First-principles data

MnPdSO6 (P-31c) by r2SCAN+U -> volume 10 Å³/atom
intermetallic Ba3Sr2Ag3 (Cmcm, orthorhombic) by r2SCAN -> volume 40 Å³/atom
Hg2Cd3Se5 (R3m) by Stillinger-Weber (force field) -> volume 28 Å³/atom
K2RuF5 (potassium ruthenium fluoride) (C2/m, monoclinic) by r2SCAN -> volume 15 Å³/atom
Ca3CuNi2(PO4)4 (C2/c, monoclinic) by r2SCAN+U -> volume 12 Å³/atom
intermetallic TiAu2Al (Fm-3m, cubic) by r2SCAN -> volume 16 Å³/atom
LaY2Se3 (Immm) by r2SCAN+rVV10 -> volume 25 Å³/atom
Ac5Zr2O12 (actinium zirconium oxide) (C2/m, monoclinic) by r2SCAN -> volume 17 Å³/atom
intermetallic Zr8Fe2Ni (C2/m, monoclinic) by r2SCAN -> volume 20 Å³/atom
Rb2As3 (rubidium arsenide) (Fmmm, orthorhombic) by r2SCAN+rVV10 -> volume 35 Å³/atom
Zn3SSe2 (P3m1) by PET-OMAD-S (machine-learned potential) -> volume 21 Å³/atom
Nb4Ta4SiGe3 (Amm2, orthorhombic) by HSE06 -> volume 17 Å³/atom